[DFT (r2SCAN)] SrZnNpO5 (strontium zinc neptunium oxide) [C2/c, No. 15]: formation energy relative to the convex hull = 53 meV/atom, E_coh per atom = 5.54 eV per atom, theoretical density = 6.40 g/cm^3, formation energy with SOC = -2.850 eV per atom
[DFT (r2SCAN)] K2BaSb2O7 [I4/mmm]: formation energy relative to the convex hull = 44 meV/atom, E_coh per atom = 4.37 eV per atom, theoretical density = 5.38 g/cm^3, formation energy with SOC = -1.967 eV per atom
[r²SCAN+rVV10] Cu(C2SO4F3)2·4H2O [P-1, No. 2]: formation energy relative to the convex hull = 184 meV/atom, E_coh per atom = 4.23 eV per atom, theoretical density = 2.36 g/cm^3
[r²SCAN+rVV10] K4SmHo3Se8 [R-3m]: formation energy relative to the convex hull = 2 meV/atom, theoretical density = 5.22 g/cm^3